Calculated properties

Calculations on La2Ni2Br (P-6m2) with DFT-r2SCAN yield a net magnetisation per formula unit of 0.00 Bohr magnetons. With DFT-r2SCAN, we obtain for La3Pd4P4 (Immm) a magnetic moment per formula unit of 0.00 μB. Calculations on SiB20P20 (I4_1md, tetragonal) with DFT-r2SCAN yield a magnetic moment of 0.00 μB per formula unit. Calculations on BaZn2BiSb (Pnma) with r2SCAN+D3 yield a magnetic moment of 0.00 μB per formula unit. With r2SCAN+rVV10, we obtain for Y3CuAs2O2 (Amm2, orthorhombic) a magnetic moment of 0.00 μB/formula unit. With DFT-r2SCAN, we obtain for PbTeO3 (P21/c) a magnetic moment per formula unit of 0.00 μB. Calculations on Mn5NiSnGe (Amm2) with DFT-r2SCAN (remark: another spin order may be lower) yield a magnetic moment of 15.32 μB/formula unit. With DFT-r2SCAN, we obtain for ScTi2Mn intermetallic (C2/m, monoclinic) a total magnetic moment of 0.00 μB per formula unit. Calculations on orthorhombic distrontium germanide (Pnma, orthorhombic) with DFT-r2SCAN yield a magnetic moment of 0.00 μB per formula unit. With DFT-r2SCAN, we obtain for Ni2CuIn intermetallic (I4/mmm, tetragonal) a total magnetic moment per formula unit of 0.00 μB. With DFT-r2SCAN, we obtain for Co2Pt5Cu2 (P-3m1) (remark: the magnetic order is undecided) a magnetic moment per formula unit of 0.00 μB. With r2SCAN+U, we obtain for NaFeO2 (sodium ferrite) (P2_13, cubic) a M_tot of 0.00 μB per formula unit. With DFT-r2SCAN, we obtain for the strontium calcium silicide SrCa3Si4 (Pmm2, orthorhombic) a M_tot of 0.00 μB per formula unit. With DFT-r2SCAN, we obtain for the sodium calcium iodide NaCaI3 (R3c, rhombohedral) a magnetic moment of 0.00 μB/formula unit. With WC, we obtain for L12 Ni3Fe (Pm-3m) a net moment of 4.73 μB/formula unit. Calculations on the gadolinium iridium telluride Gd7Ir2Te2 (Imm2, orthorhombic) with r2SCAN+rVV10 (remark: the magnetic order is undecided) yield a M_tot of 0.00 μB per formula unit.